According to HSE06, Sn4AuSb5 [#69] has a cell volume V of 1097 Å³ and a number of atoms in the cell of 40.
According to PET-MAD-S 1.6 (machine-learned potential), W2V5Zr [#139] has a cell volume V (16 atoms) of 241.8 Å³ and a volume per atom of 15.11 Å³.